DFT results

When interstitial F in CaIn2F8 in C2/m (in the growth that favours it most) is calculated with r2SCAN with HSE06 band edges, the formation energy with Fermi level at valence band top (charge +1) is 0.36 eV, the formation energy with Fermi level at valence band top (charge 0) is 1.62 eV and the formation energy with Fermi level at valence band top (charge -1) is 4.39 eV.
We ran r2SCAN+rVV10 with HSE06 band edges on antisite Hg on the Cd sublattice (Hg_Cd) in HgCd2SeS2 in Cmc21, #36 (at the allowed chemical potentials that minimize its formation energy) and found that its formation energy with Fermi level at valence band top (charge +2) is 0.53 eV and its formation energy with Fermi level at valence band top (charge 0) is 0.05 eV.